Calculated properties

We ran r2SCAN+rVV10 on C11H14ClNO2 (P21) and found that its hull distance is 189 meV atom⁻¹, its cohesive energy per atom is 4.70 eV/atom and its density is 1.42 g/cm3. When Nb₂Ti₃Cr₃O₁₆ (P1) is calculated with r2SCAN+U, the hull distance is 113 meV atom⁻¹ and the density is 4.44 g/cm3. When CdMgK₂Sb₂ (P4̄m2) is calculated with r2SCAN+rVV10, the hull distance is 0.0 meV atom⁻¹, the cohesive energy per atom is 2.40 eV/atom, the density is 4.06 g/cm3 and the ΔH_f (incl. SOC) is -0.633 eV/atom. We ran DFT (r2SCAN) on Ga₄CaS₇ (Pmn2₁) and found that its hull distance is 50 meV atom⁻¹, its cohesive energy per atom is 3.90 eV/atom and its density is 3.15 g/cm3. We ran r2SCAN+U on Ni₅Ca₆O₁₅ (P2₁) and found that its hull distance is 30 meV atom⁻¹ and its density is 4.34 g/cm3. When Li₄GeIrO₆ (C2) is calculated with DFT (r2SCAN), the hull distance is 17 meV atom⁻¹, the cohesive energy per atom is 4.69 eV/atom, the density is 6.09 g/cm3 and the ΔH_f (incl. SOC) is -1.842 eV/atom. We ran DFT (r2SCAN) on InNaP₂O₇ (C2) and found that its hull distance is 9 meV atom⁻¹, its cohesive energy per atom is 5.09 eV/atom and its density is 3.92 g/cm3. We ran DFT (r2SCAN) on AgK₃F₆ (P2₁/c) and found that its hull distance is 0.0 meV atom⁻¹, its cohesive energy per atom is 3.41 eV/atom and its density is 3.23 g/cm3. When ScCoAc₂O₆ (C2/m) is calculated with r2SCAN+U, the hull distance is 0.0 meV atom⁻¹, the density is 8.67 g/cm3 and the ΔH_f (incl. SOC) is -3.236 eV/atom. We ran DFT (r2SCAN) on YGdCs₂O₄ (P3̄m1) and found that its hull distance is 2 meV atom⁻¹, its cohesive energy per atom is 5.46 eV/atom and its density is 6.37 g/cm3. We ran r2SCAN+rVV10 on C₁₄H₁₂N₂O₈ (P1̄) and found that its hull distance is 195 meV atom⁻¹, its cohesive energy per atom is 5.16 eV/atom and its density is 1.77 g/cm3. We ran DFT (r2SCAN) on La₃WO₉B (P6₃) and found that its hull distance is 0.0 meV atom⁻¹, its cohesive energy per atom is 7.00 eV/atom, its density is 6.60 g/cm3 and its ΔH_f (incl. SOC) is -3.312 eV/atom.